Task: estimate the MACE-MPA-0 (machine-learned potential) result for trigonal ordered GaAs0.5Sb0.5 in P3m1.
Answer: conventional cell volume 321.8 Å³, number of atoms in the cell 12 and volume per atom 26.82 Å³